Simulation summary

According to r2SCAN+rVV10, monoclinic europous iodide (EuI2) has an entropy of lattice vibrations at 50 K of 39.6 J/(mol K), an entropy of lattice vibrations at 100 K of 81.6 J/(mol K), an entropy of lattice vibrations at 200 K of 130.8 J/(mol K), an entropy of lattice vibrations at 298 K of 159.9 J/(mol K), an entropy of lattice vibrations at 600 K of 212.1 J/(mol K) and an entropy of lattice vibrations at 1000 K of 250.2 J/(mol K).

According to r2SCAN, BaMnSi₂S₆ [C2/c] has an entropy of lattice vibrations at 50 K of 32 J/(mol K), an entropy of lattice vibrations at 100 K of 94 J/(mol K), an entropy of lattice vibrations at 200 K of 204 J/(mol K), an entropy of lattice vibrations at 298 K of 286 J/(mol K), an entropy of lattice vibrations at 600 K of 447 J/(mol K) and an entropy of lattice vibrations at 1000 K of 572 J/(mol K).

According to r2SCAN+rVV10, Ba₂MgZrSe₅ [Cmc2₁] has an entropy of lattice vibrations at 50 K of 53.1 J/(mol K), an entropy of lattice vibrations at 100 K of 143.1 J/(mol K), an entropy of lattice vibrations at 200 K of 273.6 J/(mol K), an entropy of lattice vibrations at 298 K of 357.3 J/(mol K), an entropy of lattice vibrations at 600 K of 510.3 J/(mol K) and an entropy of lattice vibrations at 1000 K of 624.6 J/(mol K).

At the r2SCAN level, aravaipaite (Pb₃AlF₉·H₂O) [P-1] shows an entropy of lattice vibrations at 50 K of 62 J/(mol K), an entropy of lattice vibrations at 100 K of 155 J/(mol K), an entropy of lattice vibrations at 200 K of 314 J/(mol K), an entropy of lattice vibrations at 298 K of 434 J/(mol K), an entropy of lattice vibrations at 600 K of 672 J/(mol K) and an entropy of lattice vibrations at 1000 K of 859 J/(mol K).

At the r2SCAN level, YScO3 [Pnma] shows an entropy of lattice vibrations at 50 K of 5.0 J/(mol K), an entropy of lattice vibrations at 100 K of 21.0 J/(mol K), an entropy of lattice vibrations at 200 K of 60.5 J/(mol K), an entropy of lattice vibrations at 298 K of 95.5 J/(mol K), an entropy of lattice vibrations at 600 K of 172.0 J/(mol K) and an entropy of lattice vibrations at 1000 K of 233.0 J/(mol K).

At the r2SCAN level, SrVTeO₆ [P-31c] shows an entropy of lattice vibrations at 50 K of 14.4 J/(mol K), an entropy of lattice vibrations at 100 K of 48.6 J/(mol K), an entropy of lattice vibrations at 200 K of 117.0 J/(mol K), an entropy of lattice vibrations at 298 K of 176.4 J/(mol K), an entropy of lattice vibrations at 600 K of 309.6 J/(mol K) and an entropy of lattice vibrations at 1000 K of 418.5 J/(mol K).

At the r2SCAN level, CdAu2F8 [P4/mcc] shows an entropy of lattice vibrations at 50 K of 42 J/(mol K), an entropy of lattice vibrations at 100 K of 109 J/(mol K), an entropy of lattice vibrations at 200 K of 224 J/(mol K), an entropy of lattice vibrations at 298 K of 310 J/(mol K), an entropy of lattice vibrations at 600 K of 484 J/(mol K) and an entropy of lattice vibrations at 1000 K of 619 J/(mol K).

According to r2SCAN, L21 Cu₂ZrIn has an entropy of lattice vibrations at 50 K of 16.0 J/(mol K), an entropy of lattice vibrations at 100 K of 54.0 J/(mol K), an entropy of lattice vibrations at 200 K of 111.6 J/(mol K), an entropy of lattice vibrations at 298 K of 149.2 J/(mol K), an entropy of lattice vibrations at 600 K of 217.6 J/(mol K) and an entropy of lattice vibrations at 1000 K of 268.0 J/(mol K).

At the r2SCAN+rVV10 level, Ca₄SbNTe [Cmcm] shows an entropy of lattice vibrations at 50 K of 23.8 J/(mol K), an entropy of lattice vibrations at 100 K of 78.4 J/(mol K), an entropy of lattice vibrations at 200 K of 167.3 J/(mol K), an entropy of lattice vibrations at 298 K of 229.6 J/(mol K), an entropy of lattice vibrations at 600 K of 345.8 J/(mol K) and an entropy of lattice vibrations at 1000 K of 434.0 J/(mol K).

At the r2SCAN level, MgRuO4 [P2/c] shows an entropy of lattice vibrations at 50 K of 3.6 J/(mol K), an entropy of lattice vibrations at 100 K of 18.0 J/(mol K), an entropy of lattice vibrations at 200 K of 58.8 J/(mol K), an entropy of lattice vibrations at 298 K of 97.2 J/(mol K), an entropy of lattice vibrations at 600 K of 185.4 J/(mol K) and an entropy of lattice vibrations at 1000 K of 257.4 J/(mol K).

According to r2SCAN+U, CaMnTeO₆ [P312] has an entropy of lattice vibrations at 50 K of 7.2 J/(mol K), an entropy of lattice vibrations at 100 K of 31.5 J/(mol K), an entropy of lattice vibrations at 200 K of 90.9 J/(mol K), an entropy of lattice vibrations at 298 K of 147.6 J/(mol K), an entropy of lattice vibrations at 600 K of 277.2 J/(mol K) and an entropy of lattice vibrations at 1000 K of 385.2 J/(mol K).

According to r2SCAN, CaMg(PO₄)F [C2/c] has an entropy of lattice vibrations at 50 K of 8.0 J/(mol K), an entropy of lattice vibrations at 100 K of 32.0 J/(mol K), an entropy of lattice vibrations at 200 K of 87.2 J/(mol K), an entropy of lattice vibrations at 298 K of 136.0 J/(mol K), an entropy of lattice vibrations at 600 K of 248.0 J/(mol K) and an entropy of lattice vibrations at 1000 K of 341.6 J/(mol K).

According to r2SCAN+rVV10, elpasolite caesium lithium yttrium chloride (Cs2LiYCl6) has an entropy of lattice vibrations at 50 K of 69 J/(mol K), an entropy of lattice vibrations at 100 K of 170 J/(mol K), an entropy of lattice vibrations at 200 K of 313 J/(mol K), an entropy of lattice vibrations at 298 K of 406 J/(mol K), an entropy of lattice vibrations at 600 K of 576 J/(mol K) and an entropy of lattice vibrations at 1000 K of 702 J/(mol K).

According to r2SCAN+rVV10, MnNb₂S₆ [C2/m] has an entropy of lattice vibrations at 50 K of 16.2 J/(mol K), an entropy of lattice vibrations at 100 K of 56.7 J/(mol K), an entropy of lattice vibrations at 200 K of 149.4 J/(mol K), an entropy of lattice vibrations at 298 K of 223.2 J/(mol K), an entropy of lattice vibrations at 600 K of 369.0 J/(mol K) and an entropy of lattice vibrations at 1000 K of 480.6 J/(mol K).

According to r2SCAN, Li₅ReN₄ [Pmmn] has an entropy of lattice vibrations at 50 K of 6 J/(mol K), an entropy of lattice vibrations at 100 K of 26 J/(mol K), an entropy of lattice vibrations at 200 K of 86 J/(mol K), an entropy of lattice vibrations at 298 K of 147 J/(mol K), an entropy of lattice vibrations at 600 K of 289 J/(mol K) and an entropy of lattice vibrations at 1000 K of 408 J/(mol K).

According to r2SCAN, Ba₃ZnPtO₆ [R-3c] has an entropy of lattice vibrations at 50 K of 30 J/(mol K), an entropy of lattice vibrations at 100 K of 95 J/(mol K), an entropy of lattice vibrations at 200 K of 209 J/(mol K), an entropy of lattice vibrations at 298 K of 296 J/(mol K), an entropy of lattice vibrations at 600 K of 471 J/(mol K) and an entropy of lattice vibrations at 1000 K of 607 J/(mol K).